Simulation summary

TaTiSi₄ (#22)
functional: GGA-PBE
cell volume V: 346.1 Å³
number of atoms in the cell: 24

Al2BAs3 (P3m1)
functional: GGA-PBE
volume of the unit cell (Z = 1): 122.4 Å³
volume per atom: 20.40 Å³

Sm3Fe2Co9C4 (P6/mmm)
functional: GGA-PBE
conventional cell volume: 213.5 Å³
number of atoms in the cell: 18
volume per atom: 11.86 Å³

ScY₇O₄ (#5)
functional: HSE
cell volume V (Z = 2): 469.5 Å³

S7O (P21)
functional: r2SCAN+D4
conventional cell volume: 373.3 Å³
number of formula units Z: 2

NbV3C2N2 (Pmm2)
functional: PET-MAD-S 1.6 (machine-learned potential)
cell volume V: 75.63 Å³
number of atoms in the cell: 8
volume per atom: 9.454 Å³

TiGe (P63/mmc)
functional: GGA-PBEsol
unit cell volume (4 atoms): 83.41 Å³

Ni₉PtFe₂ (#123)
functional: EAM (force field)
unit-cell volume: 133.9 Å³
number of atoms in the cell: 12

Ga₈Co₁₁Cr₅ (#111)
functional: r²SCAN
unit cell volume: 283.0 Å³
number of atoms in the cell: 24
volume per atom: 11.79 Å³

Pt₃S₈ (#148)
functional: r2SCAN+D3(BJ)-ATM
unit cell volume (hexagonal axes, 33 atoms): 594.7 Å³

PdK₂Se₂ (#71)
functional: GGA-PBEsol
unit-cell volume (Z = 2): 264.1 Å³

CuKS (#63)
functional: r²SCAN
cell volume V (Z = 4): 299.9 Å³